Simulation summary

BaGeN4Y2 in Cmcm, no. 63 (at 300 K) was studied in DFT-r2SCAN, where its lattice thermal conductivity within one 100 nm grain (a) equals 6.6 W/(m K), its lattice thermal conductivity within one 100 nm grain (b) equals 3.6 W/(m K) and its lattice thermal conductivity within one 100 nm grain (c) equals 4.0 W/(m K).
Within DFT-r2SCAN, Gd6O12W in R-3, no. 148 (at 300 K) is found to have a median free path (heat carriers) of 46 nm, a median speed (heat carriers) of 2.7 km/s and a median lifetime (heat carriers) of 14 ps.
Al2FeRh in P-3m1, no. 164 was studied in r²SCAN+DMFT at 600 K with a fixed double counting, paramagnetic, where its paramagnet's gap by DMFT equals 0.0 eV, its largest instantaneous local moment along one axis by DMFT equals 2.22 μB and its paramagnet's largest lasting local moment along one axis by DMFT equals 1.60 μB.
CaZrN2 in I41/amd was studied in DFT-r2SCAN, where its magnetic moment equals 0.00 μB per atom.
Within DFT-r2SCAN, Cu2PdTi2 in P4/nmm, no. 129 is found to have a reflectance (450 nm) of 42 %, a reflectance (550 nm) of 52 %, a reflectance (633 nm) of 52 % and a reflectance (650 nm) of 52 %.
Within r²SCAN+rVV10, hexagonal C(0001) deposited on Ir(111) is found to have a work of separation of 0.579 J/m², a shortest distance across of 3.45 Å and a contact potential of -1.58 eV.
monolayer MgCl2 stacked on monolayer WTeSe was studied in r²SCAN+rVV10 with HSE06 band edges (remark: this method failed a lab check: barrier for holes), where its hole barrier from the lower sheet into the upper equals 3.84 eV.
Br6CsGa in P1, no. 1 was studied in DFT-PBEsol, where its bulk modulus equals 5 GPa.
EuFMoO4 in P2_1/c, no. 14 was studied in DFT-HSE06, where its electronic permittivity equals 3.42, its refractive index equals 1.85, its birefringence equals 0.050, its reflectance below the gap equals 0.089 and its electronic polarisability equals 10.9 Å³ per formula unit.
Within DFT-r2SCAN, IrOSc3 in Cmcm, no. 63 is found to have a permittivity at 633 nm (ε1) of -0.74 and a permittivity at 633 nm (ε2) of 13.
Within PET-OMAD-S+D3(BJ) (machine-learned potential), AsCaClHg in R-3m, no. 166 is found to have a shear modulus (Hill average) of 17.70 GPa, a Young's modulus (Hill average) of 47.54 GPa, an elastic constant C11 of 91.72 GPa, an elastic constant C12 of 50.46 GPa, an elastic constant C13 of 34.55 GPa and an elastic constant C33 of 55.41 GPa.
CrMn8Sc3 in P1, no. 1 was studied in DFT-r2SCAN, where its volume equals 16.7 Å³ per atom.